According to PET-OMAD-S (machine-learned potential), CaMgTi2O6 (R3, No. 146) has a mean linear expansion coefficient α at room temperature of 8.322 ppm/°C, a macroscopic Grüneisen parameter at room temperature of 1.321, a C_P(T = 300 K) of 190.9 J/(mol K) and an entropy at 298.15 K of 165.9 J/(mol K).

According to r2SCAN+rVV10, RbZrP2Se7 (C2) has a hull distance of 74 meV per atom, a cohesive energy per atom of 3.67 eV atom⁻¹, a Fermi-level density of states of 0.09 per eV per atom, a γ_bare of 2.4 mJ/(mol K²) and a volumetric mass density of 4.16 g cm⁻³.

At the r2SCAN+U level, Mn3Nb(PO4)6 (R3) shows a hull distance of 44 meV per atom, a Fermi-level density of states of 0.36 per eV per atom, a γ_bare of 28.9 mJ/(mol K²) and a volumetric mass density of 3.25 g cm⁻³.

At the DFT (r2SCAN) level, MgGa6Sn2 (C2/m) shows a hull distance of 139 meV per atom, a cohesive energy per atom of 2.72 eV atom⁻¹, a Fermi-level density of states of 0.36 per eV per atom, a γ_bare of 7.65 mJ/(mol K²), a volumetric mass density of 6.15 g cm⁻³ and a ΔE_f with SOC of 0.086 eV atom⁻¹.

At the a learned potential, harmonic, on a structure that the potential relaxed and DFT didn't level, KNa4LiAl2F12 (R3) shows a MLIP ratio of the top to the bottom of the first phonon gap (1 if gapless) of 1.17, a MLIP zero-point energy E_ZPE of 54.3 meV per atom and a MLIP vibrational entropy S_vib at 298 K of 470 J/(mol K).

According to r2SCAN+rVV10, melt-quenched amorphous Si18.5B11.3Al6.5O63.7 (remark: a learned potential made the glass) has a vibrational entropy S_vib at room temperature of 1.67 k_B per atom and a zero point energy E_ZP of 110 meV per atom.

According to PBEsol+DMFT, Sr2NiO3I (P4/nmm, No. 129) has an electronic specific heat coefficient C_el/T of 28.490 mJ/(mol K²).

According to DFT (r2SCAN), Cu6GaAl3 (P2_1/m, No. 11) has a hull distance of 26 meV per atom, a cohesive energy per atom of 3.88 eV atom⁻¹, a Fermi-level density of states of 0.23 per eV per atom, a γ_bare of 5.4 mJ/(mol K²) and a volumetric mass density of 6.99 g cm⁻³.

At the DFT (r2SCAN) level, Y3Co2Sn4 (C2/m, No. 12) shows a hull distance of 37 meV per atom, a cohesive energy per atom of 4.43 eV atom⁻¹, a Fermi-level density of states of 0.46 per eV per atom, a γ_bare of 9.90 mJ/(mol K²), a volumetric mass density of 6.95 g cm⁻³ and a ΔE_f with SOC of -0.556 eV atom⁻¹.

At the DFT (r2SCAN) level, TlCoPaS3 (Cmcm, No. 63) shows a constant-volume heat capacity (Cv, 50 K) of 55.2 J/(mol K), a constant-volume heat capacity (Cv, 100 K) of 94.8 J/(mol K), a constant-volume heat capacity (Cv, 200 K) of 129.6 J/(mol K), a constant-volume heat capacity (Cv, 298 K) of 139.8 J/(mol K), a constant-volume heat capacity (Cv, 600 K) of 147.0 J/(mol K) and a constant-volume heat capacity (Cv, 1000 K) of 148.8 J/(mol K).

At the DFT (r2SCAN) level, Cu2Au2Ga (Cmc2_1, No. 36) shows a hull distance of 65 meV per atom, a cohesive energy per atom of 3.54 eV atom⁻¹, a Fermi-level density of states of 0.28 per eV per atom, a γ_bare of 3.25 mJ/(mol K²), a volumetric mass density of 13.19 g cm⁻³ and a ΔE_f with SOC of -0.060 eV atom⁻¹.

According to DFT (r2SCAN), Ba5Pt2In (I4/mcm, No. 140) has a hull distance of 17 meV per atom, a cohesive energy per atom of 3.66 eV atom⁻¹, a Fermi-level density of states of 0.71 per eV per atom, a γ_bare of 13.44 mJ/(mol K²), a volumetric mass density of 6.58 g cm⁻³ and a ΔE_f with SOC of -0.640 eV atom⁻¹.

According to r2SCAN+rVV10, melt-quenched amorphous germanium-tellurium-sulfur (46 at.% Ge, 14 at.% Te and 40 at.% S) (remark: a learned potential made the glass) has a vibrational entropy S_vib at room temperature of 4.37 k_B per atom and a zero point energy E_ZP of 32.5 meV per atom.

According to PBEsol+DMFT, Ba2Mo2NO5 (P4/mmm, No. 123) has an electronic specific heat coefficient C_el/T of 9.58 mJ/(mol K²).

At the DFT (r2SCAN) level, BiPdF6 (Fm-3m) shows a hull distance of 95 meV per atom, a cohesive energy per atom of 3.41 eV atom⁻¹, a Fermi-level density of states of 0.21 per eV per atom, a γ_bare of 4.00 mJ/(mol K²), a volumetric mass density of 4.65 g cm⁻³ and a ΔE_f with SOC of -1.880 eV atom⁻¹.

According to DFT (r2SCAN), NbIr6Zn5 (Cmmm) has a hull distance of 63 meV per atom, a cohesive energy per atom of 5.07 eV atom⁻¹, a Fermi-level density of states of 0.32 per eV per atom, a γ_bare of 9.0 mJ/(mol K²), a volumetric mass density of 15.59 g cm⁻³ and a ΔE_f with SOC of -0.332 eV atom⁻¹.